Computed values

HSE gives tetragonal BiGa2Se4 [#126] a N_v*K* for holes (HSE06) of 1.9, a HSE06 hole effective mass along the lightest direction of 0.97 mₑ, a largest principal hole effective mass (HSE06) of 7.68 mₑ, a HSE06 minimum direct VB1–VB2 splitting near the VBM of 0.00 eV, an assured hole Fermi surface complexity factor (HSE06) of 1.9 and an assured DOS mass m_d* for holes from HSE06 of 2.05 mₑ.